DFT results

Task: estimate the HSE06 result for MnSiF₆ (space group R3̄).
Answer: unit cell volume (hexagonal axes, Z = 3) 310.6 Å³ and volume per atom 12.94 Å³

Q: What does PBEsol give for WLaAs₃ (space group R3̄c)?
A: The unit cell volume (hexagonal axes, 30 atoms) is 665.9 Å³.

Task: estimate the PBEsol result for NbTa₃Hf₂N₆ (space group P6̄m2).
Answer: cell volume 128.7 Å³ and number of atoms in the cell 12

Q: What does r²SCAN give for Sn2Ge5C (space group R3m)?
A: The volume of the unit cell (hexagonal axes, 24 atoms) is 535.6 Å³.

Q: What does MACE-MPA-0 (machine-learned potential) give for FeRe₃Hf₂ (space group R3̄m)?
A: The unit cell volume (hexagonal axes, Z = 3) is 299.8 Å³.

Q: What does PET-MAD-S 1.6 (machine-learned potential) give for CuHgCa₂P₂ (space group P6̄m2)?
A: The unit cell volume (Z = 1) is 124.3 Å³.

Task: estimate the r²SCAN+rVV10 result for RuO₄ (space group R3c).
Answer: cell volume (hexagonal axes) 447.9 Å³, number of atoms in the cell 30 and volume per atom 14.93 Å³

Task: estimate the PBEsol result for Hf2Zr2CN3 (space group P3m1).
Answer: volume of the unit cell (Z = 1) 94.49 Å³

Task: estimate the HSE06 result for GaIn₅Pd₂Ir₄ (space group I4/mmm).
Answer: conventional cell volume 394.4 Å³ and number of atoms in the cell 24

Task: estimate the PBEsol result for LaSr (space group Cmmm).
Answer: unit cell volume 165.4 Å³ and number of atoms in the cell 4

Q: What does HSE06 give for Y₃O₃N (space group R3̄m)?
A: The unit cell volume (hexagonal axes, Z = 6) is 656.0 Å³ and the volume per atom is 15.62 Å³.

Task: estimate the BEEF-vdW result for Cu₂BaGeS₄ (space group P3₁21).
Answer: unit cell volume (Z = 3) 542.4 Å³

Q: What does r²SCAN give for Ba10Y5Cu15O33 (space group P-1)?
A: The unit cell volume is 877.6 Å³ and the number of atoms in the cell is 63.

Q: What does r²SCAN give for ZnNbTi₂ (space group I4/mmm)?
A: The cell volume V is 131.3 Å³, the number of atoms in the cell is 8 and the volume per atom is 16.41 Å³.

Q: What does PBE give for Mg₃HgS₂Se₂ (space group P3m1)?
A: The volume of the unit cell is 207.5 Å³, the number of formula units Z is 1 and the volume per atom is 25.93 Å³.

Task: estimate the PBEsol result for AlGaScN₃ (space group P3m1).
Answer: conventional cell volume 57.75 Å³, number of formula units Z 1 and volume per atom 9.625 Å³

Task: estimate the PBEsol result for Sn₂In₆Ba (space group P4/mmm).
Answer: conventional cell volume (9 atoms) 257.0 Å³ and volume per atom 28.56 Å³

Q: What does r²SCAN give for Ruddlesden-Popper PbBa₂O₄?
A: The conventional cell volume (Z = 2) is 248.6 Å³ and the volume per atom is 17.76 Å³.

Q: What does PET-MAD-S 1.6 (machine-learned potential) give for CuTe₂ (space group Pnnm)?
A: The volume of the unit cell (Z = 2) is 150.3 Å³ and the volume per atom is 25.05 Å³.

Task: estimate the MACE-MPA-0 (machine-learned potential) result for C15 Rh₂La (space group Fd3̄m).
Answer: unit cell volume 460.6 Å³, number of atoms in the cell 24 and volume per atom 19.19 Å³

Q: What does EAM (force field) give for Ni₂PtFe (space group Pmm2)?
A: The conventional cell volume (12 atoms) is 141.0 Å³ and the volume per atom is 11.75 Å³.

Q: What does r²SCAN give for ScTiIrO6 (space group P-31c)?
A: The unit cell volume is 201.1 Å³, the number of formula units Z is 2 and the volume per atom is 11.17 Å³.

Q: What does r²SCAN give for InFe₂CuTe₄ (space group I4̄2m)?
A: The volume of the unit cell is 466.4 Å³, the number of atoms in the cell is 16 and the volume per atom is 29.15 Å³.

Q: What does PBEsol give for NaBaCdBi (space group F-43m) (remark: doubtful: two programs disagree under PBEsol)?
A: The unit cell volume (16 atoms) is 520.8 Å³.

Q: What does r²SCAN give for RhZnLa₃S₇ (space group P6₃)?
A: The conventional cell volume (Z = 2) is 554.9 Å³.

Q: What does r²SCAN+D3(BJ) give for InGa2AlAs4 (space group P3m1)?
A: The unit cell volume (8 atoms) is 190.6 Å³ and the volume per atom is 23.82 Å³.

Q: What does r²SCAN give for Pd₂B (space group Pnnm)?
A: The unit cell volume (6 atoms) is 76.12 Å³.

Task: estimate the HSE06 result for chalcopyrite ZnGeN₂.
Answer: unit cell volume 181.4 Å³ and number of atoms in the cell 16

Q: What does PET-MAD-S 1.6 (machine-learned potential) give for Hf₄BC₃ (space group Pm3̄m)?
A: The cell volume V (8 atoms) is 102.7 Å³.

Task: estimate the MACE-MPA-0 (machine-learned potential) result for Hf₂ZrO₆ (space group C222).
Answer: volume of the conventional unit cell 458.6 Å³ and number of formula units Z 2

Task: estimate the HSE06 result for FrKGaAgCl6 (space group F-43m).
Answer: unit cell volume (Z = 4) 1092 Å³

Task: estimate the PBE result for InN.
Answer: unit cell volume 65.24 Å³ and number of formula units Z 2